DFT results

Task: estimate the DFT (r2SCAN) result for orthorhombic CaAgIn2 (Cmcm).
Answer: mean Bader atomic volume of calcium 15.2 Å^3, mean Bader atomic volume of silver 25.1 Å^3 and mean Bader atomic volume of indium 28.0 Å^3

Task: estimate the SevenNet-0 (machine-learned potential) result for tetragonal SrCa4Mg (P4/mmm).
Answer: arithmetic mean of the Voigt and Reuss shear moduli 7.51 GPa, VRH Young's modulus 19.55 GPa, C11 24.94 GPa, C12 9.98 GPa, C13 14.12 GPa and C33 21.86 GPa

Q: What does r2SCAN+rVV10 give for tetragonal UOBr4 (I4/m)?
A: The incompressibility is 21 GPa.

Task: estimate the PET-OMat-S (machine-learned potential) result for tetragonal MgHfZrPd (P4mm) (remark: without LO-TO splitting).
Answer: highest-frequency Γ mode without LO–TO splitting 245 cm^-1